Calculated properties

Calculations on trigonal Ta$_{2}$WTe$_{4}$Se$_{2}$ in P3m1 with r2SCAN+rVV10 yield an energy above hull of 105 meV/atom, a cohesive energy of 4.89 eV/atom, a states at Fermi level of 0.28 per eV per atom, an unenhanced Sommerfeld coefficient of 5.85 mJ/(mol K²), a density of 8.67 g/cm³ and a formation energy with spin-orbit coupling of -0.380 eV/atom.